First-principles data

## kesterite-type Cu2ZnGeTe4, copper-on-zinc antisite defect (Cu_Zn)
r²SCAN+rVV10 with HSE06 band edges results
ε(0/-) − Ev: 0.02 eV
Ec − ε(0/-): 0.53 eV

## BaSrHfZrO6 in P21
r²SCAN results
wavenumber ν̃ of the most intense IR line: 200 cm^-1
infrared intensity IIR of the strongest IR-active phonon: 1663 km/mol
sum of IR intensities: 12329 km/mol
highest longitudinal-optic (LO) polar mode frequency: 810 cm^-1

## TiPd6Au2 in C2/m
r²SCAN results
ε2 at 0.5 eV excluding the intraband (Drude) term: 91
ε2 at 0.75 eV excluding the intraband (Drude) term: 63
ε2 at 1 eV excluding the intraband (Drude) term: 55
ε2 at 1.25 eV excluding the intraband (Drude) term: 47
ε2 at 1.5 eV excluding the intraband (Drude) term: 44
ε2 at 2 eV excluding the intraband (Drude) term: 28

## K3Mo2O7Br in P63/mmc
r²SCAN results
high-frequency edge of the phonon DOS: 975 cm^-1
phonon band center: 295 cm^-1
TD derived from the average phonon frequency: 567 K
largest gap in the phonon spectrum: 394 cm^-1
vibrational zero-point energy: 54.9 meV per atom
mass-specific isochoric heat capacity at 298 K: 0.524 J g⁻¹ K⁻¹

## Cs3TiF7 in P4/mbm
r²SCAN results
energy separation between the two highest valence bands: 0.00 eV

## Cs2UBr5F in Cm
r²SCAN+U results
hull distance: 23 meV per atom
ρ_calc: 4.43 g/cc

## Pb2Bi2S5, sheet, two layers, turned 180°, S over S
r²SCAN+rVV10 results
ionisation energy: 6.3 eV

## tavorite-type lithium cobalt fluorosulfate
r²SCAN+U results
C44: 44.6 GPa
C55: 27.6 GPa
C66: 26.5 GPa
C14: 12.3 GPa
C15: -1.9 GPa
C16: -9.7 GPa

## Dy2Co3Ge5 in C2/c
r²SCAN results
free-carrier plasma frequency: 2.40 eV
rms Fermi velocity ⟨v_F²⟩^(1/2): 2.79 ×10⁵ m/s
λ × ρ0: 26.8 ×10⁻¹⁶ Ω m²
min. plasma freq.: 2.31 eV
highest plasma frequency ωp in any direction: 2.45 eV
resistivity × MFP along the best axis: 26.1 ×10⁻¹⁶ Ω m²

## Cr4Al (10-14) surface in R-3m
r²SCAN results
surface ionisation energy: 3.8 eV

## Zr4GeTe5 (100) surface in C2/m
r²SCAN+rVV10 results
WF: 4.6 eV

## Ca3Ni2PdPt6 in R-3m
r²SCAN results
Ca-3d N(EF) per eV per Ca atom: 0.12
Ni-3d N(EF) per eV per Ni atom: 0.62
Pd-4d N(EF) per eV per Pd atom: 0.27
Pt-5d N(EF) per eV per Pt atom: 0.41

## Rb2OsBr4F2 in C2/m
r²SCAN+rVV10 results
Vzz at the Rb nucleus: 2.14 ×10²¹ V/m²
Rb quadrupolar asymmetry parameter ηQ: 0.31
absolute value of the nuclear quadrupole coupling constant of rubidium: 6.92 MHz
highest Rb NQR frequency: 3.51 MHz
Vzz at the Br nucleus: 37.6 ×10²¹ V/m²
Br quadrupolar asymmetry parameter ηQ: 0.25

## Na2SnAs2S6 in P-3
HSE06 results
calculated band gap Eg: 1.6 eV

## Th2Rh6B in Fm-3m
r²SCAN results
real part ε1 of the complex permittivity for 633 nm light: 6.1
ε″(633 nm): 17

## HgZnO2 in I-42d
r²SCAN results
Hg-5d N(EF) per eV per Hg atom: 0.007
Zn-3d N(EF) per eV per Zn atom: 0.009
O-2p N(EF) per eV per O atom: 0.025

## rhombohedral alite (tricalcium silicate)
r²SCAN results
mean linear CTE at 300 K: 8.9 10⁻⁶/K
mean CLTE, 300 K to 1000 K: 10.3 10⁻⁶/K
full-QHA average linear expansion coefficient α at 300 K: 9.3 10⁻⁶/K
thermodynamic Gruneisen parameter (300 K): 1.23
rate of pressure rise with temperature at constant volume at 300 K: 2.8 MPa/K
zero-point volume expansion: 0.80 % of volume

## Sr2YMn2FeO9 in P21/c
r²SCAN+U results
remark: the magnetic order is undecided
largest atomic magnetic moment: 3.89 μ_B
spontaneous magnetization: 0.00 T
lowest energy among non-FM spin configurations, referenced to FM: 0.0 meV per magnetic atom

## NaYCoWO6 in P21
r²SCAN+U results
TN: 7.3 K
T_ord (mean field): 11 K
Curie-Weiss temperature θCW: -12 K
energy span of the magnon dispersion: 2.2 meV
highest magnon speed: 1.4 km/s
slowest spin-wave velocity vsw: 0.78 km/s

## BaTeS2 in Imm2
HSE06 + SOC results
undoped Seebeck coefficient at 900 K in the density-of-states scattering model: 628 μV/K

## Sc2W2BC2 in P1
PBEsol results
electronic density of states near the Fermi level (within about 0.4 eV): 0.422 states/eV per atom

## Ag2MgTiSe4 in I-4
r²SCAN + SOC results
remark: The undoped crystal's own electrons and holes change the coefficient by 10 μV/K or more up to 10¹⁸ per cm³ at 900 K, and the second set's often at heavier doping and lower temperature too. Those values hang on the gap, and on giving electrons and holes the same relaxation time. r2SCAN usually makes a gap too narrow. HSE06 gives these bands a gap of 2.02 eV
undoped Seebeck coefficient at 600 K in the density-of-states scattering model: -54 μV/K
undoped Seebeck coefficient at 900 K in the density-of-states scattering model: -111 μV/K

## Ca3N in P63/mcm
r²SCAN+rVV10 results
ε2 at 0.5 eV excluding the intraband (Drude) term: 11
ε2 at 0.75 eV excluding the intraband (Drude) term: 15
ε2 at 1 eV excluding the intraband (Drude) term: 22
ε2 at 1.25 eV excluding the intraband (Drude) term: 6.6
ε2 at 1.5 eV excluding the intraband (Drude) term: 3.0
ε2 at 2 eV excluding the intraband (Drude) term: 1.3

## Ti3B2N2 in R-3m
r²SCAN results
formation energy per atom: -1.6 eV/atom

## LaAu4Ga in Cmcm
r²SCAN results
width of the hyperbolic region: 0.00 eV
mean interband ε″ (800–2500 nm): 48

## ZnO (zinc(II) oxide) in P63mc, electrons
r²SCAN + SOC results
maximum S²σ/τ at 300 K: 1.7 ×10¹⁰ W/(m K² s)
maximum S²σ/τ at 600 K: 4.8 ×10¹⁰ W/(m K² s)

## ScGa(BO3)2 in R-3
r²SCAN shifted to the HSE06 gap results
ordinary-ray index of refraction at a wavelength of 589 nm: 1.85
refractive index at 589 nm for light polarized along c: 1.79

## CrV2Te4 in C2/m
r²SCAN results
density of states at the Fermi energy: 0.38 per eV per atom

## KFeCl3 in Pnma
r²SCAN+U results
hull distance: 0.0 meV per atom
ρ_calc: 2.80 g/cc

## NbV2W3Mo6 (010) surface in Cmmm, 9.4 Å film
MS-PBEl results
electronic density of states near the Fermi level (within about 0.2 eV): 0.908 states/eV per atom

## NbOF3 (niobium oxytrifluoride) in Cmcm, interstitial hydrogen (H_i), in the growth that favours it most
r²SCAN+rVV10 with HSE06 band edges results
formation energy in the +1 charge state with the Fermi level at the valence band maximum: -3.19 eV

## C13H11CuN3O2S in P-1
r²SCAN+rVV10 results
Nv at 300 K: 1.1e+21 per cm³
valence-band separation Ev1 − Ev2 within the VBM spin channel: 0.03 eV
absolute energy difference between the majority- and minority-spin VBMs: 0.02 eV